Crystal, Symmetry, Theory, Result
tetragonal KCu2InF8, I422, DFT-r2SCAN, energy above hull 32 meV/atom; cohesive energy 3.87 eV/atom; density 4.63 g/cm³
triclinic C16H8F4I2N4, P-1, r2SCAN+rVV10, energy above hull 399 meV/atom; cohesive energy 5.04 eV/atom; density 2.36 g/cm³; formation energy with spin-orbit coupling -0.111 eV/atom
monoclinic CeI2Br2, C2/c, r2SCAN+rVV10, energy above hull 141 meV/atom; cohesive energy 3.51 eV/atom; density 4.65 g/cm³; formation energy with spin-orbit coupling -1.470 eV/atom
double perovskite NaBa2IO6, -, DFT-r2SCAN, energy above hull 0.0 meV/atom; cohesive energy 4.35 eV/atom; density 5.95 g/cm³; formation energy with spin-orbit coupling -1.995 eV/atom